Q: What does MN15 give for hafnium zirconate (I4<sub>1</sub>/a) (remark: doubtful: it includes the strain energy of another functional's geometry)?
A: The energy of mixing from HfO2 and ZrO2 in the P42/nmc structure is 0.825 meV/atom.